Calculated properties

Q: What does DFT (r2SCAN) give for Zn2ScSbO6 in R3?
A: The volume per atom is 11.1 Å^3/atom.

Task: estimate the DFT (r2SCAN) result for InAuRh2 in No. 225.
Answer: plasma frequency 5.02 eV, root mean square (RMS) electron velocity on the Fermi surface 3.80 ×10⁵ m/s, resistivity–mean free path product (ρλ) 9.28 ×10⁻¹⁶ Ω m² and transport spin polarisation 2 %

Task: estimate the r²SCAN+rVV10 result for CoHg11Mg4S16 in No. 121.
Answer: ρ_calc 6.16 g/cm³, energy relative to the most stable decomposition products 62 meV/atom and cohesive energy of the solid 2.74 eV atom⁻¹

Task: estimate the DFT (r2SCAN) result for Ca3Cu7Ag2 in R-3m.
Answer: electric field gradient V_zz at Ag -8.27 ×10²¹ V/m² and EFG asymmetry (Ag) 0.00

Q: What does hybrid DFT (HSE06) give for SnTbTe in No. 129 (remark: 4f levels left out)?
A: The computed electronic band gap is 0.00 eV.

Task: estimate the DFT (r2SCAN) result for In3CuMg2 in No. 63.
Answer: electric field gradient V_zz at Mg 0.81 ×10²¹ V/m², EFG asymmetry (Mg) 0.21, Mg quadrupolar coupling magnitude 3.90 MHz, Mg NQR frequency ν_NQR (highest line) 1.16 MHz, electric field gradient V_zz at Cu 1.75 ×10²¹ V/m² and EFG asymmetry (Cu) 0.43

Task: estimate the DFT (PBEsol) result for Si3N4 in No. 12.
Answer: incompressibility 171 GPa
As measured, Si3N4 (β, P63/m) has a bulk modulus of 234 GPa.

Q: What does DFT (PBEsol) give for LuCd4O10B3 in No. 8?
A: The length of lattice vector a is 7.894 angstrom, the unit cell dimension b is 15.669 angstrom, the c-axis length is 3.435 angstrom and the β angle is 99.62 °.

Q: What does r²SCAN-L give for SnH3Br in No. 36?
A: The computed minimum direct band gap is 4.237 eV.

Q: What does DFT (r2SCAN) give for GaScAg2S4 in No. 82?
A: The shortest Ga–S distance is 2.28 angstrom, the shortest Sc–S distance is 2.45 angstrom and the shortest Ag–S distance is 2.55 angstrom.

Q: What does vdW-DF-cx give for ordered BeSe0.5Te0.5 in No. 122?
A: The frequency of the lowest Γ-point optical mode (negative values denote imaginary frequencies) is 107.8 cm^-1.

Q: What does r²SCAN+rVV10 give for C7H5KO5S in P-1?
A: The C24 is -6.2 GPa, the C25 is -2.7 GPa, the C26 is -1.3 GPa, the C34 is -26.3 GPa, the C35 is -17.1 GPa and the C36 is 5.8 GPa.

Task: estimate the hybrid DFT (HSE06) result for a substitutional Ho impurity at the Cu site in NbCuO3 in No. 14 (remark: further charges may be stable; 4f levels left out).
Answer: (+1/+2) defect level below the bottom of the conduction band 0.04 eV, (0/+1) defect level above the top of the valence band 1.82 eV and (0/+1) defect level below the bottom of the conduction band 0.00 eV

Task: estimate the r²SCAN+rVV10 result for Sr2OBrCl in C2/m.
Answer: electric field gradient V_zz at O -1.38 ×10²¹ V/m², EFG asymmetry (O) 0.48, O quadrupolar coupling magnitude 0.855 MHz, O NQR frequency ν_NQR (highest line) 0.246 MHz, electric field gradient V_zz at Br -4.79 ×10²¹ V/m² and EFG asymmetry (Br) 0.91

Task: estimate the DFT (r2SCAN) result for In3Cs in No. 119.
Answer: low-frequency dielectric constant 41.0

Task: estimate the DFT (r2SCAN) result for MoBa2O5 in No. 1 (remark: signs depend on the cell's orientation).
Answer: Pockels coefficient r42 -0.02 pm/V, Pockels coefficient r12 -0.02 pm/V, Pockels coefficient r23 -0.02 pm/V, Pockels coefficient r32 -0.01 pm/V, Pockels coefficient r61 0.00 pm/V and Pockels coefficient r13 0.00 pm/V